Calculated properties

According to r2SCAN, hexagonal intermetallic Lu$_{6}$FeTl$_{2}$ (P$\bar{6}$2m) has a volume of the unit cell (9 atoms) of 229.3 Å³.
According to PBE0, orthorhombic rubidium lithium chloride RbLiCl$_{2}$ (Cmcm) has a volume of the unit cell of 435.8 Å³ and a number of formula units Z of 4.
According to PET-OMat-S+D3(BJ) (machine-learned potential), Sn2TiGeS4Se4 (C2) (remark: doubtful: it relaxed to a cell whose proportions differ from the given one's by over 8%) has a volume of the unit cell of 633.1 Å³ and a number of atoms in the cell of 24.
According to PBEsol, rhombohedral Pb$_{7}$S$_{2}$Se$_{3}$Te$_{2}$ (R3m) has a volume of the unit cell (hexagonal axes) of 1567 Å³, a number of formula units Z of 3 and a volume per atom of 37.31 Å³.
According to r2SCAN+rVV10, SnPS3 (R-3) has a volume of the unit cell (hexagonal axes, 30 atoms) of 719.4 Å³.
At the r2SCAN+rVV10 level, rhombohedral lithium lead fluoride LiPbF$_{3}$ (R3c) shows a volume of the unit cell (hexagonal axes, Z = 6) of 356.1 Å³.
According to r2SCAN, Ru2C (Pnnm) has a volume of the unit cell of 67.99 Å³, a number of formula units Z of 2 and a volume per atom of 11.33 Å³.
At the r2SCAN level, SrN (Fm-3m) shows a volume of the unit cell of 153.3 Å³ and a number of atoms in the cell of 8.
According to MACE-MPA-0 (machine-learned potential), rhombohedral intermetallic Ni$_{3}$In$_{2}$Sn$_{3}$ (R$\bar{3}$m) has a volume of the unit cell (hexagonal axes) of 475.1 Å³ and a number of atoms in the cell of 24.
According to BEEF-vdW, monoclinic Bi$_{2}$TlO$_{4}$F (C2/m) has a volume of the unit cell (Z = 2) of 248.2 Å³.
According to r2SCAN, LaRuSiN (P4/nmm) has a volume of the unit cell (Z = 2) of 150.2 Å³ and a volume per atom of 18.78 Å³.
According to r2SCAN, cubic cesium platinum fluoride Cs$_{2}$PtF$_{6}$ (Fm$\bar{3}$m) has a volume of the unit cell (Z = 4) of 736.9 Å³.